Calculated properties

Ni2SbTe (P-3m1, No. 164) by r2SCAN+rVV10 → density of states at the Fermi level with spin-orbit coupling 0.59 per eV per atom